{"formula": "orthorhombic ordered Sn₀.₁₂₅Ge₀.₈₇₅", "sg": "Pmm2", "xc": "optB88-vdW", "cell volume V [Å³]": 208.2, "number of atoms in the cell": 8}
{"formula": "monoclinic lanthanum aluminate (LaAlO₃)", "sg": "C2/c", "xc": "PBEsol+D3", "cell volume V [Å³]": 564.8, "number of atoms in the cell": 40, "volume per atom [Å³]": 14.12}